r2SCAN+D4 gives ScSBr (No. 59) a magnetic moment of 0.00 μB/formula unit.
r²SCAN predicts that Ag7In6 (R-3m) has a total spin moment per formula unit of 0.00 μB.
r2SCAN+D3(BJ) predicts that NbReS₂Se₂ (No. 187) has a net magnetic moment of 0.45 μB per formula unit.
r2SCAN+rVV10 gives the copper telluride CuTe₃ (No. 229) a magnetic moment of 0.00 μB per formula unit.
r²SCAN gives chalcopyrite-type ZnGeP₂ a total spin moment of 0.00 μB per formula unit.
r2SCAN+rVV10 predicts that RbSb₂O₅F (No. 8) has a net moment of 0.00 μB per formula unit.
r²SCAN gives the titanium lead oxide Ti₂Pb₂O (No. 164) a net magnetic moment of 0.00 μB per formula unit.
GGA-PBE gives TbPt2Ge (Pnma) (remark: 4f moments left out) a magnetic moment of 0.00 μB per formula unit.
r²SCAN predicts that CoCuAuAgSn₄ (No. 8) (remark: another spin order may be lower) has a magnetic moment per formula unit of 0.74 μB.
r2SCAN+U gives trirutile LiNiFeF₆ (No. 102) a net magnetic moment per formula unit of 3.00 μB.
r2SCAN+rVV10 predicts that Zn₂PCl (No. 156) has a net magnetic moment per formula unit of 0.00 μB.
HSE predicts that AgPaO3 (Pnma) has a net magnetic moment of 0.00 μB per formula unit.
r2SCAN+rVV10 gives K₄Cd₄W₃MoTe₈Cl₁₂ (No. 146) a net magnetic moment of 0.00 μB per formula unit.
r²SCAN gives Hf₂IrAl₃ intermetallic (No. 194) a net magnetic moment of 1.19 μB per formula unit.
r2SCANh predicts that the chromium chloride CrCl₃ (No. 167) has a total magnetic moment of 0.00 μB/formula unit.
r²SCAN gives the scandium nickel germanide Sc₂Ni₂Ge (No. 71) a magnetic moment of 0.00 μB/formula unit.
vdW-DF gives Mn3CoNi4 (Cmmm) (remark: another spin order may be lower) a total magnetic moment of 14.67 μB per formula unit.
r2SCAN+U gives Ga2CrMoO6 (C2/c) a total magnetic moment of 0.00 μB per formula unit.
r²SCAN gives AgAlF5 (Immm) a magnetic moment of 0.00 μB per formula unit.
r²SCAN gives RbNa₂PO₄ (No. 33) a total spin moment of 0.00 μB per formula unit.
revPBE gives PtRhCu₂ intermetallic (No. 119) (remark: another spin order may be lower) a net moment of 0.55 μB/formula unit.
HISS gives the barium strontium chromium oxide BaSrCrO₄ (No. 11) (remark: other calculations of this phase find no net moment) a magnetic moment of 2.00 μB/formula unit.
r2SCAN+U predicts that the strontium manganese oxide Sr₁₆Mn₈O₂₉ (No. 1) has a net moment of 0.00 μB/formula unit.
r2SCAN+U predicts that the chromium iridium oxide CrIrO₄ (No. 65) (remark: the magnetic order is undecided) has a net magnetic moment of 1.60 μB/formula unit.